First-principles data

compound & space group & theory & result \\
\hline
Ge$_3$Si & No. 31 & GFN1-xTB (tight binding) & conventional cell volume 189.8 Å³; number of formula units Z 2 \\
HfVSn & I4/mmm & HSE03 & conventional cell volume (Z = 4) 228.7 Å³ \\
BaPdSr$_3$ & No. 107 & GGA-PBEsol & conventional cell volume (Z = 2) 448.1 Å³; volume per atom 44.81 Å³ \\
CaK$_2$Se$_4$Sn & No. 10 & optPBE-vdW & conventional cell volume (Z = 1) 236.4 Å³ \\
BiGd$_4$Si$_2$ & No. 122 & r²SCAN & conventional cell volume 748.7 Å³; number of atoms in the cell 28 \\
AlNbO$_4$ (aluminum orthoniobate) & No. 44 & GGA-PBE & conventional cell volume 204.1 Å³; number of formula units Z 2 \\
Ga$_4$LiNi & No. 140 & GGA-PBE & conventional cell volume 374.9 Å³; number of atoms in the cell 24 \\
GeHf$_3$Sb$_2$Zr$_3$ & No. 189 & r²SCAN & conventional cell volume 193.5 Å³; number of atoms in the cell 9 \\
Al$_2$O$_6$SrZr & No. 155 & PET-MAD-S 1.6 (machine-learned potential) & conventional cell volume (hexagonal axes) 306.7 Å³; number of atoms in the cell 30 \\
Al$_2$InPd$_5$ & No. 55 & r2SCAN+rVV10 & conventional cell volume 240.8 Å³; number of formula units Z 2; volume per atom 15.05 Å³ \\
FHMg & No. 24 & PET-MAD-S 1.6 (machine-learned potential) & conventional cell volume 257.9 Å³; number of formula units Z 4 \\
GeHf$_4$Sn$_3$ & No. 215 & GGA-PBEsol & conventional cell volume (8 atoms) 255.4 Å³; volume per atom 31.93 Å³ \\
BiK & No. 14 & r2SCAN+rVV10 & conventional cell volume (16 atoms) 640.5 Å³ \\
NaInO$_2$ (sodium indate) & No. 166 & r2SCAN+D3 & conventional cell volume (hexagonal axes, Z = 3) 146.3 Å³ \\
CrPPt$_4$Rh & No. 123 & GGA-PBEsol & conventional cell volume 101.5 Å³; number of formula units Z 1; volume per atom 14.50 Å³ \\
CClF3 & Cmc21 & r2SCAN+rVV10 & conventional cell volume (20 atoms) 304.2 Å³ \\
Cs$_2$HgS$_8$Sn$_3$ & No. 19 & GGA-PBEsol & conventional cell volume (56 atoms) 1700 Å³ \\
GeAs2Se3 & P41212 & r2SCAN+rVV10 & conventional cell volume 675.1 Å³; number of atoms in the cell 24; volume per atom 28.13 Å³ \\
SSeSn & No. 156 & r2SCAN+D3(BJ) & conventional cell volume (Z = 3) 221.5 Å³; volume per atom 24.62 Å³ \\
SiO2 & I-42d & r2SCAN+rVV10 & conventional cell volume (12 atoms) 172.8 Å³ \\
CuFeO$_2$ (copper(I) ferrite) & No. 148 & HSE06 & conventional cell volume (hexagonal axes) 2252 Å³; number of atoms in the cell 144; volume per atom 15.64 Å³ \\
HgMn$_2$Te$_2$ & No. 139 & r2SCAN+rVV10 & conventional cell volume 291.6 Å³; number of atoms in the cell 10 \\
CH$_6$CdI$_3$N$_3$ & No. 14 & r2SCAN+rVV10 & conventional cell volume 1015 Å³; number of formula units Z 4 \\
CaZn5O6 & P3m1 & GGA-PBEsol & conventional cell volume (12 atoms) 150.9 Å³ \\
Al$_3$Ru$_2$ & No. 139 & r2SCAN+SOC & conventional cell volume (Z = 2) 135.2 Å³ \\
NaHS (sodium sulfhydrate) & No. 11 & r2SCAN+rVV10 & conventional cell volume 99.54 Å³; number of atoms in the cell 6 \\
PtGe$_2$ (platinum digermanide) & No. 225 & TPSS & conventional cell volume 221.8 Å³; number of formula units Z 4 \\
zinc-blende AlP & F-43m & GGA-PBE & conventional cell volume (8 atoms) 166.9 Å³ \\
BS$_5$SrW & No. 2 & r²SCAN & conventional cell volume (Z = 8) 1446 Å³ \\
CdClHgP & No. 33 & r2SCAN+rVV10 & conventional cell volume (Z = 4) 462.6 Å³; volume per atom 28.91 Å³ \\
C$_4$MoNbTa$_2$ & No. 8 & GGA-PBE & conventional cell volume (Z = 2) 176.6 Å³ \\
galena (PbS) & Fm-3m & GGA-PBEsol & conventional cell volume (Z = 4) 205.9 Å³ \\